DFT-PBEsol gives GaTlMg$_{2}$ (Fm$\bar{3}$m) a unit cell volume (16 atoms) of 340.2 Å³. DFT (LDA) predicts that CoPt (Pmma) has a unit cell volume of 50.53 Å³ and a number of atoms in the cell of 4. r2SCAN+D4 predicts that MnCu$_{6}$La$_{4}$S$_{10}$ (P$\bar{1}$) has a unit cell volume of 401.3 Å³, a number of formula units Z of 1 and a volume per atom of 19.11 Å³. DFT-PBEsol gives FeCr$_{3}$Ta$_{2}$ (R$\bar{3}$m) a unit cell volume (hexagonal axes, Z = 3) of 236.9 Å³. GFN1-xTB (tight binding) predicts that In5AlN6 (Cm) has a unit cell volume of 395.3 Å³ and a number of formula units Z of 2. DFT-r2SCAN gives Ni$_{2}$Sc$_{5}$Sb (I4/mcm) a unit cell volume of 634.2 Å³ and a number of atoms in the cell of 32. DFT-r2SCAN gives Pd$_{12}$VTi$_{3}$ (P4/mmm) a unit cell volume of 236.0 Å³ and a number of atoms in the cell of 16. DFT-r2SCAN gives In$_{3}$Cu$_{3}$Pd$_{4}$Ni$_{2}$ (P$\bar{1}$) a unit cell volume (Z = 1) of 174.1 Å³. DFT-r2SCAN gives SrCaIr2Si2 (P4mm) a unit cell volume of 132.2 Å³ and a number of formula units Z of 1. DFT-PBEsol predicts that GeSiSb$_{2}$O (Cc) has a unit cell volume of 474.6 Å³, a number of atoms in the cell of 20 and a volume per atom of 23.73 Å³. r2SCAN+D4 predicts that GaPt$_{2}$GeSe$_{8}$ (C2/m) has a unit cell volume of 513.1 Å³, a number of formula units Z of 2 and a volume per atom of 21.38 Å³. mBEEF gives Pt$_{3}$NiTa$_{6}$ (Amm2) a unit cell volume of 319.0 Å³ and a number of atoms in the cell of 20. DFT-PBEsol gives MnSn (P213) a unit cell volume (8 atoms) of 131.2 Å³. r2SCAN+rVV10 predicts that WLi$_{2}$SiN$_{4}$ (I$\bar{4}$2m) has a unit cell volume of 173.0 Å³ and a number of formula units Z of 2. PET-MAD-S 1.6 (machine-learned potential) predicts that Li$_{4}$BrCl$_{3}$ (Pm$\bar{3}$m) has a unit cell volume of 141.7 Å³, a number of formula units Z of 1 and a volume per atom of 17.71 Å³. DFT-HSE06 predicts that Al$_{2}$FeCrMg$_{2}$O$_{8}$ (Imm2) (remark: not the ground state) has a unit cell volume of 276.4 Å³ and a number of formula units Z of 2.